DFT results

WMoRu$_5$Ir [Amm2] by r2SCAN+SOC -> volume 14.1 Å³ per atom
LiBiAs2O7 [C2] by r2SCAN shifted to the HSE06 gap + spin-orbit coupling -> refractive index at 589 nm (at 14° from c) 1.97, refractive index at 589 nm (along b) 2.00, refractive index at 589 nm (at 23° from a) 2.03
Ba3Zn3Ga [C2/m] by r2SCAN -> field gradient Vzz (Ga) -2.70 ×10²¹ V/m², field gradient's asymmetry (Ga) 0.25, quadrupole coupling size (Ga) 11.2 MHz, highest NQR line (Ga) 5.64 MHz
In2PaTaO8 [Cmmm] by r2SCAN -> field gradient Vzz (Ta) 14.9 ×10²¹ V/m², field gradient's asymmetry (Ta) 0.55, quadrupole coupling size (Ta) 1143 MHz, highest NQR line (Ta) 237 MHz
CaAu$_2$Si$_2$ [I4/mmm] by r2SCAN -> states at the Fermi level per eV per atom of its element (Ca 3d) 0.23, states at the Fermi level per eV per atom of its element (Au 5d) 0.096, states at the Fermi level per eV per atom of its element (Si 3p) 0.30
Ag$_3$O [P-31m] by r2SCAN -> highest phonon energy 50 meV
Tb2CdTe4 [Fd-3m] by r2SCAN (remark: 4f moments left out) -> net magnetic moment 0.00 μB per atom
Tl$_2$AcSbTe$_4$ [P2/m] by r2SCAN+rVV10 -> band centre from the valence band top (filled shells, Te 5p) -2.30 eV
NaPuCO5 [P63/mmc], +2.4% biaxial strain in the (11-20) plane by HSE06 -> theoretical band gap 4.37 eV
LaP$_5$ [P2$_1$/m] by r2SCAN -> electronic permittivity 11.2, ionic permittivity 3.47, refractive index 3.34, birefringence 0.268, reflectance below the gap 0.291, electronic polarisability 24.5 Å³ per formula unit
ordered Cd$_{0.5}$Zn$_{0.5}$Sb [Pca2$_1$] by r2SCAN -> theoretical band gap 0.25 eV
LuOBr [R-3m] by r2SCAN+rVV10 shifted to the HSE06 gap -> refractive index at long wavelengths 1.98, electronic permittivity 3.93, refractive index at 589 nm 2.02, birefringence at long wavelengths 0.000, birefringence at 589 nm 0.001, Abbe number 40
Mg2InN [Cmcm] by r2SCAN -> interband ε2 (3 eV) 24, interband ε2 (5 eV) 2.8
PbHfO$_3$ [R-3] by G0W0+BSE -> binding energy of the lowest direct exciton 0.637 eV, energy of the lowest bright exciton 4.511 eV, refractive index at 589 nm with excitons 2.232
VInF$_3$ [Pm-3m] by TPSSh -> net magnetic moment 0.00 μB per atom
InGaP$_2$(001) covered by VB$_2$ by r2SCAN -> interface energy 1.64 J/m²